Computed values

| Compound | Symmetry | System | Functional | Remark | Result |
|---|---|---|---|---|---|
| trigonal Ge3Se4 | P-3 | - | r2SCAN+rVV10 | - | E_form -0.26 eV atom⁻¹ |
| tetragonal LiCuPu2O2Se2 | P-4m2 | - | r2SCAN | - | average electron effective mass 4.20 mₑ |
| tetragonal Cu2BeSiTe4(101) slab | I-42m | half a plane of Be termination above Te | r2SCAN+rVV10 | - | surface energy 0.59 J/m2 |
| Ba2Ag4SnBi3 | P-4m2 | - | r2SCAN+rVV10 | - | real part of the dielectric constant at a wavelength of 633 nm 6.2; dielectric loss factor ε″ at 633 nm wavelength 13 |
| rhombohedral Ca5Y3Se8 | R-3m | - | r2SCAN+rVV10 | - | shear elastic modulus 42.5 GPa; modulus of elasticity 105 GPa; Poisson ratio 0.23; D_calc 4.62 g/cm^3; bulk modulus −V(∂P/∂V) 65.1 GPa; A^U 0.93 |
| RhBi3 | Pnma | - | r2SCAN | - | bulk elastic modulus 41 GPa |
| La0.1Y0.9NbO4 | C2/c | random-alloy phase | r2SCAN | - | volume per atom 12.5 Å^3/atom |
| monoclinic Cd3Zn2Se3STe | Cm | uniaxial ε_[010] = +2%, ε⊥ = 0 | PBEsol | - | E_strain 2.621 meV/atom; uniaxial stress (tension positive) 1.596 GPa |
| trigonal In2TiF6 | P-3m1 | - | PET-MAD-S 1.6 (machine-learned potential) | doubtful: the cell is unstable against strain in DFT | elastic tensor component C44 14.20 GPa; Poisson's ratio νH in the Hill approximation 0.367; polycrystalline longitudinal sound velocity 3.504 km/s; polycrystalline transverse sound velocity 1.607 km/s; elastic-constant Debye temperature TD 214.0 K |
| Cu (111) on N-terminated Ta2N (−12−11) (ε-Fe2N type) | - | - | r2SCAN+rVV10 | - | work of separation 2.90 J/m2; Wad (capped at 2γ_metal) 2.90 J/m2; θc 55.6 degrees; equilibrium interfacial distance d0 1.42 Å |
| trigonal CaSnF6 | P312 | under 4 GPa | r2SCAN | - | lowest q = 0 optical phonon frequency ν_opt (minus sign if imaginary) 71.39 cm^-1; direction-averaged optical dielectric constant 2.134; n∞ (orientational average) 1.461; double refraction (ne − no) 0.022 |
| Pu2Mo2C3 | C2/m | - | r2SCAN | - | E_form -0.28 eV atom⁻¹ |
| monoclinic Sn4SSe3 | Pm | - | LDA | - | hole eff. mass (directional harmonic avg.) 0.331 mₑ |
| orthorhombic GaBr2 | Pnna | - | r2SCAN+rVV10 | - | single-axis rms displacement u_rms (Ga, 0 K) 0.062 Å; single-axis rms displacement u_rms (Br, 0 K) 0.058 Å |
| tetragonal Ga2TeS2 | I41md | antisite sulfur on the tellurium sublattice | r2SCAN+rVV10 with HSE06 band edges | further charges may be stable | (1+/0) charge transition level above the VBM 0.12 eV; (1+/0) charge transition level below the CBM 2.90 eV |
| C2/m CuAl(11-2) on R-3m RbLaS2(10-14) | - | - | r2SCAN+rVV10 | this method failed a lab check: work of separation | work of separation 0.914 J/m2 |
| LiYW2O8 | P2/c | - | HSE06 | - | calculated bandgap 5.12 eV |
| Ba5BiAs2 | I4/mcm | - | r2SCAN+rVV10 | - | 5p-projected electron count per Ba site in the occupied bands 6.0; centroid of the occupied Ba 5p PDOS (EF = 0) -14.45 eV; 6s-projected electron count per Bi site in the occupied bands 1.9; centroid of the occupied Bi 6s PDOS (EF = 0) -10.43 eV; 6p-projected electron count per Bi site in the occupied bands 4.9; centroid of the occupied Bi 6p PDOS (EF = 0) -1.91 eV |
| TiIn2 | P4/mmm | - | r2SCAN | - | worst-axis resistivity scaling figure of merit ρ0 × λ 24.0 ×10⁻¹⁶ Ω m²; current spin polarization -40 % |
| rhombohedral CrKr2F10 | R-3m | - | r2SCAN+rVV10 | - | volume per atom 24.4 Å^3/atom |
| rhombohedral MgHfN2 | R-3m | - | r2SCAN | - | shear elastic modulus 144 GPa; modulus of elasticity 347 GPa |
| monoclinic Y4RuPd | C2/c | - | r2SCAN | - | 4d-projected electron count per Y site in the occupied bands 2.0; centroid of the occupied Y 4d PDOS (EF = 0) -1.75 eV; 4d-projected electron count per Ru site in the occupied bands 7.5; centroid of the occupied Ru 4d PDOS (EF = 0) -2.20 eV; 4d-projected electron count per Pd site in the occupied bands 9.3; centroid of the occupied Pd 4d PDOS (EF = 0) -3.43 eV |
| monoclinic C4H8N2O | P21/c | - | r2SCAN+rVV10 | - | hole effective mass along [010] 3.9 mₑ; mh* (10° from a) 4.2 mₑ; effective hole mass along a direction tilted 10° from the normal to the a–b plane 10 mₑ |
| orthorhombic YSc2Pt | Immm | - | r2SCAN | - | real part of the dielectric constant at a wavelength of 633 nm -4.0; dielectric loss factor ε″ at 633 nm wavelength 16 |